First-principles data

crystal, space group, case, functional, remark, result
Au2InSn3, P-6m2, "Zn_Sn defect (site 4 of 4), sublattice concentration 1/18", r²SCAN+D3(BJ)-ATM, doubtful, density of states within about 0.4 eV of the Fermi level 0.435 states/eV per atom
AlSiCN, P3m1, -0.8% uniaxial strain along [11-20], DD-r²SCANH, -, theoretical band gap 4.87 eV
perovskite rubidium calcium hydride, -, -, r2SCAN meta-GGA, -, mean Bader charge (Rb) 0.79 e; mean Bader charge (Ca) 1.51 e; mean Bader charge (H) -0.77 e
Cs2ZrCl8, C2/m, -, r²SCAN+rVV10, -, electron effective mass 1.40 m_e
Cu2Al2TeSe3, C2, -, r2SCAN meta-GGA, -, electron mass (at 12° from the normal to the bc plane) 0.17 m_e; electron mass (along b) 0.18 m_e; electron mass (at 12° from c) 0.18 m_e
CrB-type VB, Cmcm, -, r²SCAN + spin-orbit coupling, "The undoped crystal's own electrons and holes change the coefficient by 10 μV/K or more up to 10²¹ per cm³ at 300 K, up to 10²¹ at 600 K and up to 10²¹ at 900 K, and the second set's often at heavier doping and lower temperature too. Those values, of which some even have their sign reversed, hang on the overlap, and on giving electrons and holes the same relaxation time. r2SCAN can close a real gap. HSE06 gives these bands no gap", undoped carriers of each sign (300 K) 3.5e+21 per cm³; undoped carriers of each sign (600 K) 3.6e+21 per cm³; undoped carriers of each sign (900 K) 3.8e+21 per cm³
ordered Hf0.5Ti0.5N, I41/amd, -, PBEsol + spin-orbit coupling, -, plasma energy 7.5 eV; root mean square Fermi speed 0.76 ×10⁶ m/s; coupling weighted logarithmic mean phonon energy 27 meV; coupling weighted root mean square phonon energy 36 meV; lambda times mean square phonon energy 1100 meV²; phonon energy below which half of lambda lies 24 meV
Na2SrMg(PO4)2, P21/c, -, r2SCAN meta-GGA, -, distance to the next valence band 0.00 eV